Calculated properties

trigonal O8 Se2 Tl1 Y1 in P-3m1 was studied in HSE06, where its calculated Eg equals 5.7 eV.
Within HISS+SOC, cubic LiAu2Sn intermetallic in Fm-3m is found to have a calculated Eg of 0.0 eV.